Calculated properties

Crystal & Space group & Theory & Result \\
\hline
WMoSe3S & P3m1 & r2SCAN+rVV10 & per-axis rms displacement of W atoms from equilibrium at 298 K 0.064 angstrom; per-axis rms displacement of Mo atoms from equilibrium at 298 K 0.065 angstrom; per-axis rms displacement of Se atoms from equilibrium at 298 K 0.072 angstrom; per-axis rms displacement of S atoms from equilibrium at 298 K 0.073 angstrom \\
rhombohedral Pt$_{2}$Se$_{3}$ & R$\bar{3}$m & r2SCAN+rVV10 & per-axis rms displacement of Pt atoms from equilibrium at 298 K 0.080 angstrom; per-axis rms displacement of Se atoms from equilibrium at 298 K 0.087 angstrom \\
SrCa4(PO4)3F & P63 & r2SCAN & per-axis rms displacement of Sr atoms from equilibrium at 298 K 0.078 angstrom; per-axis rms displacement of Ca atoms from equilibrium at 298 K 0.088 angstrom; per-axis rms displacement of P atoms from equilibrium at 298 K 0.070 angstrom; per-axis rms displacement of O atoms from equilibrium at 298 K 0.100 angstrom; per-axis rms displacement of F atoms from equilibrium at 298 K 0.124 angstrom \\
trigonal PtTe$_{2}$ & P$\bar{3}$m1 & r2SCAN+rVV10 & per-axis rms displacement of Pt atoms from equilibrium at 298 K 0.081 angstrom; per-axis rms displacement of Te atoms from equilibrium at 298 K 0.087 angstrom \\